Simulation summary

Crystal; Symmetry; Theory; Result
Mg4STeSe2; Amm2; LDA+SOC; "cell volume V 416.2 Å³; number of formula units Z 2"
Cu3As; Pm-3m; SCAN; "cell volume V 49.71 Å³; number of atoms in the cell 4; volume per atom 12.43 Å³"
HfSi2; Fm-3m; r²SCAN; "cell volume V 242.4 Å³; number of atoms in the cell 12"
Hg4SnSeTe4; Imm2; r2SCAN+rVV10; cell volume V (Z = 2) 706.0 Å³
NiMn; Pmmn; MACE-MPA-0 (machine-learned potential); cell volume V (Z = 2) 46.21 Å³
PdPtTe2S2; P2/m; PET-OMat-S (machine-learned potential); "cell volume V 137.3 Å³; number of atoms in the cell 6; volume per atom 22.88 Å³"
Ga4Zn2InMgBa2; C222; HSE06; "cell volume V (Z = 2) 482.1 Å³; volume per atom 24.10 Å³"
Zn2Cd3S3Se2; Cm; PET-OMat-S (machine-learned potential); "cell volume V 499.4 Å³; number of formula units Z 2"
In4HgSe3; Pmn21; r2SCAN+rVV10; "cell volume V 515.7 Å³; number of formula units Z 2; volume per atom 32.23 Å³"
MgHfO3; I4/mcm; SevenNet-0 (machine-learned potential); "cell volume V 250.0 Å³; number of formula units Z 4"
MnPu2N2Te2; C2/m; r²SCAN; cell volume V (Z = 2) 286.6 Å³
NaAuC2; P4/mmm; r²SCAN; "cell volume V (Z = 1) 72.32 Å³; volume per atom 18.08 Å³"